* Mg3HgTe4 (magnesium mercury telluride) in P-43m, Na_{Hg}: r2SCAN+rVV10, against HSE06's band edges defect's acceptor level, above the valence-band top 0.42 eV, defect's deepest level, from the nearer band edge 0.42 eV, peak of the defect's emission 1.26 eV, defect's classical barrier to capture 1.29 eV
* Al2In3PSb4 in R3m: PET-OMat-S (machine-learned potential) formation energy -0.14 eV/atom
* GaBa4SbO8 in Cmmm: r2SCAN electrons per atom (filled shells, Sb 5s) 0.7, band centre from the valence band top (filled shells, Sb 5s) -7.75 eV, electrons per atom (filled shells, Sb 5p) 1.1, band centre from the valence band top (filled shells, Sb 5p) -4.32 eV, electrons per atom (filled shells, O 2p) 5.2, band centre from the valence band top (filled shells, O 2p) -1.61 eV
* CsTl2CdCl5 (cesium thallium cadmium chloride) in I4/mcm: r2SCAN+rVV10 rms displacement along one axis at 298 K (Cs) 0.176 Å, rms displacement along one axis at 298 K (Tl) 0.208 Å, rms displacement along one axis at 298 K (Cd) 0.160 Å, rms displacement along one axis at 298 K (Cl) 0.177 Å
* cinnabar-type HgSe in P3221, interstitial Hg: HSE06 (remark: further charges may be stable) transition level above valence band (+2/+1) 1.36 eV, transition level below conduction band (+2/+1) 0.06 eV, transition level above valence band (+1/0) 1.41 eV, transition level below conduction band (+1/0) 0.01 eV
* LaGa2 (10-12) (P6/mmm) grown on strontium dialuminate (001) (C2/c): r2SCAN+rVV10 shortest distance across 2.22 Å, interface dipole -0.395 eV
* Pt3Cu2Zn intermetallic in P-3m1: r2SCAN volume 13.6 Å³/atom
* chalcopyrite copper gallium diselenide(101) slab, Cu termination above Se and Cu, from the bulk band edges: r2SCAN surface electron affinity 4.43 eV; vs measured: CuGaSe2 (I-42d): surface electron affinity 4 eV
* Pt(111) on ZrO2(−111) (baddeleyite structure): r2SCAN+rVV10 with HSE06 band edges electron barrier 2.26 eV
* AuSn (0001) (P6_3/mmc) grown on arsenic (0001) (R-3m): r2SCAN+rVV10 shortest distance across 2.47 Å, contact potential 0.36 eV
* alpha-quartz silica, C_{O}–Zr_{Si} pair: PBE0 (remark: the host may rearrange around C_O–Zr_Si(+1)) transition level above valence band (+1/0) 3.62 eV
* palladium monosilicide (011) (Pnma) grown on Sr3P4 (010) (Fdd2): r2SCAN+rVV10 shortest distance across 2.24 Å, interface dipole 1.51 eV
* GaInCu2TeS3 in P1, temperature: 600, bands: hse06, carriers: holes, doping: 19: perturbation theory (r2SCAN) electronic permittivity, as AMSET was given it 9.1
* KBa2TlI6 in R3, neutral I vacancy (site 1 of 2), 30-atom cell: r2SCAN+D3(BJ) net spin moment of the cell 1 μB, largest spin moment on one atom 0.229 μB
* Ta2Nb2Ru intermetallic in I4/mmm: PBEsol phonon-limited resistivity at 300 K 10.8 μΩ cm
* YTiAu2Ge2 (yttrium titanium gold germanide) in P3m1, on the lattice of YScAu2Ge2: PBEsol+SOC density of states within about 0.2 eV of the Fermi level 0.585 states/eV per atom, largest spin moment on one atom 0.764 μB, largest orbital moment on one atom, in size 0.005 μB
* Ta3S in P4/nmm: r2SCAN+D4 exfoliation energy 32.1 meV/Å², exfoliation energy without the dispersion term 13.0 meV/Å²
* a-Ge0.3333O0.6667, Ni_{Ge}: HSE06 (remark: this method missed its lab check; a learned potential made the glass) standard deviation over sites of the vertical level above valence band (charge +1 to 0) 0.94 eV, standard deviation over sites of the vertical level above valence band (charge 0 to -1) 0.29 eV, standard deviation over sites of the vertical level above valence band (charge -1 to 0) 0.22 eV, standard deviation over sites of the vertical level above valence band (charge -2 to -1) 0.39 eV
* Rb2CdNp2Se6 (rubidium cadmium neptunium selenide) in C2/m: r2SCAN+rVV10 sizes of spin moments (with spin-orbit coupling, Np) 2.84 μB
* PtGeSe (010) (Pca2_1) on top of silicon carbide (100) (F-43m): r2SCAN+rVV10 with HSE06 band edges valence offset (film less substrate) 1.44 eV, conduction offset (film less substrate) 0.12 eV
* a-In0.4O0.6, Na_{i}, mean over sites, Fermi level at the valence band's top, against bcc Na: r2SCAN (remark: the same calculation in HSE06 failed its lab check; a learned potential made the glass) formation energy (charge +1) -2.51 eV
* Tl2CdSnTe4 (thallium cadmium tin telluride) in I-42m, (100) face, 2 Te termination above Tl2CdSn: r2SCAN+rVV10 calculated gap at face 0.53 eV
* CuNi2Ti3P6O24 in P1: r2SCAN+U energy above hull 37 meV/atom, density 3.46 g/cm³
* Ca4IrGa12 intermetallic in Im-3m: r2SCAN absorption of a small sphere in water (400 to 700 nm) 15 μm²/μm³, absorption of a small sphere in water (700 to 1350 nm) 3.1 μm²/μm³